First-principles data

SOGGA predicts that CdVO₃ (Cmcm, orthorhombic) has a cell volume (Z = 4) of 320.9 Å³.
HSE06 hybrid DFT predicts that CdHgZn₄S₆ (P3m1, trigonal) has a cell volume V (12 atoms) of 261.7 Å³ and a volume per atom of 21.81 Å³.
r2SCAN meta-GGA gives Nb6CN2 (P-31m) a cell volume of 122.8 Å³, a number of formula units Z of 1 and a volume per atom of 13.64 Å³.
PET-OMAD-S+D3(BJ) (machine-learned potential) gives Sn4S7Se (R3m) a unit cell volume (hexagonal axes) of 795.2 Å³ and a number of formula units Z of 3.
PET-OMat-S (machine-learned potential) gives SrSO4 (I41/amd) a unit cell volume (24 atoms) of 348.9 Å³ and a volume per atom of 14.54 Å³.
HSEsol gives HgSb₂ (P-3m1, trigonal) a volume of the unit cell of 82.85 Å³ and a number of formula units Z of 1.
r2SCAN meta-GGA gives BaSn₂O₃ (Cmcm, orthorhombic) a unit cell volume of 499.7 Å³ and a number of atoms in the cell of 24.
optB86b-vdW gives VRhGe (F-43m, cubic) a cell volume V (12 atoms) of 192.6 Å³ and a volume per atom of 16.05 Å³.